According to r2SCAN+rVV10 with HSE06 band edges, a Cd vacancy in HgCd₂S₃ [Cc] (at (0.5, 0.08, 0.5), Wyckoff 4a) (remark: further charges may be stable) has a transition level (+2/+4) above E_v of 0.06 eV, a transition level (+2/+4) below E_c of 1.46 eV, a transition level (0/+2) above E_v of 0.52 eV, a transition level (0/+2) below E_c of 1.01 eV, a transition level (-2/0) above E_v of 0.86 eV and a transition level (-2/0) below E_c of 0.66 eV.